DFT results

compound & space group & case & method & electronic density of states near the Fermi level (within about 0.2 eV) [states/eV per atom] & direction-averaged in-plane stress σip (positive for tension) [GPa] \\
\hline
Si5C3Ge2 & I-4m2 & -0.8% biaxial strain in the (001) plane & r2SCAN & 0.153 & -1.283 \\